Within DFT (r2SCAN), Ga2LaSc in P4/mmm (uniaxially strained by +1% along [001]) is found to have a computed energy gap of 0.0 eV.
Within r2SCAN+rVV10 with HSE06 band edges, the 2D heterostructure Mo0.5W0.5Te2/PtSSe (remark: this method failed a lab check: barrier for holes) is found to have a valence band offset Ev(PtSSe) − Ev(Mo0.5W0.5Te2) of -1.066 eV.
Within DFT (r2SCAN), ordered LiI0.25Cl0.75 in Pmn2_1 is found to have a nearest-neighbour bond length d(Li–Cl) of 2.36 Å and a nearest-neighbour bond length d(Li–I) of 2.74 Å.
Within hybrid DFT (HSE06), zeta′-Au5Sn (under an applied pressure of 5 GPa) is found to have a min. optical phonon freq. at Γ (imag. as negative) of 43.71 cm^-1.
Within DFT (r2SCAN), ClMoO4Tm in C2/m is found to have a crystal density of 5.20 g cm⁻³.
Within DFT (r2SCAN), RbF2 in I4/mmm is found to have a principal component of the electric field gradient at the rubidium site of 0.75 ×10²¹ V/m², a (Vxx − Vyy)/Vzz at the Rb site of 0.00, a modulus of the rubidium nuclear quadrupole coupling e²Qq/h of 2.41 MHz, a highest Rb NQR frequency of 1.21 MHz, a principal component of the electric field gradient at the fluorine site of 25.4 ×10²¹ V/m² and a (Vxx − Vyy)/Vzz at the F site of 0.00.
IrRh3Sn2Ti2 in C222 was studied in r2SCAN+SOC, where its V/N equals 16 Å3/atom.
Within hybrid DFT (HSE06), Cl6InPbV in P312 is found to have a computed energy gap of 1.8 eV.
Within hybrid DFT (HSE06), the C 1s core level of α-C3Mg2 is found to have a BE relative to the VBM of 282.38 eV.
AgCaSn2 in Cmcm was studied in DFT (r2SCAN), where its D(EF) equals 0.36 per eV per atom.
Ag3Ba2Bi4Y in P-4m2 was studied in r2SCAN+rVV10, where its formation energy equals -0.6 eV per atom.
V_Zn in InGaZnO4 glass (site-averaged, EF at VBM, referenced to hcp Zn) was studied in DFT (r2SCAN) (remark: the same calculation in HSE06 failed its lab check; a learned potential made the glass), where its formation energy in charge state 0 equals 4.96 eV, its formation energy in charge state -1 equals 5.63 eV and its formation energy in charge state -2 equals 6.20 eV.